First-principles data

We ran DFT-LDA on purple plague (AuAl2) [Fm-3m] (+2.4% biaxial strain in the (001) plane) and found that its min. optical phonon freq. at Γ (imag. as negative) is 220.0 1/cm.
When Al$_{0.62}$La$_{0.26}$Si$_{0.12}$O$_{1.19}$N$_{0.24}$ glass is calculated with r2SCAN+rVV10 (remark: a learned potential made the glass), the gravimetric density is 4.145 g/cm^3, the elastic modulus (E) is 112.674 GPa, the average cation coordination number is 4.980, the mean bond distance is 2.063 Å and the energy of formation from the elements is -2.998 eV/atom.
When NaZnCo$_2$F$_8$ [#65] is calculated with r2SCAN+U, the ΔE to next VB (same spin) is 0.90 eV.
When α-TeO$_2$ is calculated with r2SCAN meta-GGA, the fixed-lattice dE_CBM/dT at 300 K is -0.39 meV/K, the fixed-lattice zero-point renormalisation of the conduction band edge is -183 meV and the conduction band edge shift at 300 K (fixed lattice) is -258 meV.
We ran r2SCAN meta-GGA on Ni$_6$AuZnN$_2$ [#225] and found that its principal EFG component V$_{zz}$ at the Ni site is 5.18 ×10²¹ V/m², its η$_Q$(Ni) is 0.52, its unsigned quadrupole coupling constant (QCC) of Ni is 20.3 MHz, its highest-frequency Ni NQR line is 10.6 MHz, its principal EFG component V$_{zz}$ at the Au site is 0.00 ×10²¹ V/m² and its principal EFG component V$_{zz}$ at the Zn site is 0.00 ×10²¹ V/m².
When TiN(001) on La2SiO5(100) (X1 oxyorthosilicate structure) is calculated with r2SCAN+rVV10 (remark: this method failed a lab check: a work of adhesion's change between two substrates), the reversible work per unit area to separate the interface into two free surfaces is 1.16 J/m2, the interfacial work of adhesion (bounded above by 2γ of the metal) is 1.16 J/m2 and the equilibrium contact angle is 111 degrees.
We ran r2SCAN+rVV10 with HSE06 band edges on a Li-on-Cd substitution (Li$_{Cd}$) in CdZnTe$_2$ [#156] (growth conditions giving the lowest defect formation energy) and found that its ΔH$_f$ (E$_F$ = E$_{VBM}$ + E$_g$/2) is -0.05 eV.
We ran r2SCAN+rVV10 with HSE06 band edges on Fm-3m BaO(100) on Fm-3m Mg2Ge(111), fit 2 and found that its valence-band edge of BaO above that of Mg$_2$Ge is -2.93 eV and its conduction-band edge of BaO above that of Mg$_2$Ge is -0.126 eV.
We ran HSE06 hybrid DFT on CuScW$_2$O$_8$ [#15] and found that its average distance d$_{avg}$ from Sc to the 6 nearest atoms is 2.115 Å.
We ran DFT (PBEsol) on CdHfN$_2$ [#166] (at the lattice parameters of MgHfN$_2$) (remark: without LO-TO splitting) and found that its highest-frequency Γ mode without LO–TO splitting is 692 1/cm.
When NiCu$_3$ [#12] is calculated with r2SCAN meta-GGA, the density of electronic states at ε$_F$ is 0.49 per eV per atom.
When CaPuI$_6$ [#148] is calculated with r2SCAN+rVV10 shifted to the HSE06 gap, the refractive index for 589 nm light polarised normal to the c axis is 2.10 and the index of refraction along c at a wavelength of 589 nm is 1.63.
When BeMg$_3$SeS$_3$ [#8] is calculated with r2SCAN meta-GGA, the volumetric mass density is 2.501 g/cm^3, the avg. NN distance r$_{NN}$ is 2.303 Å, the a-axis lattice constant is 14.52 Å, the unit cell dimension b is 3.895 Å, the unit cell dimension c is 6.812 Å and the conventional unit-cell parameter β is 117.6 degrees.
When Co$_3$RuPd$_4$Si$_4$ [#121] is calculated with AM05, the magnetic moment is 0.16 μB/atom.
When Sc5CN4 [I4/m] is calculated with anisotropic Eliashberg theory in r2SCAN, the anisotropic Eliashberg T$_c$ (r2SCAN, with any spin-orbit correction) is 0.0 K.
When BaSn4(PO4)6 [R-3] is calculated with r2SCAN shifted to the HSE06 gap, the refractive index for 589 nm light polarised normal to the c axis is 1.64 and the index of refraction along c at a wavelength of 589 nm is 1.66.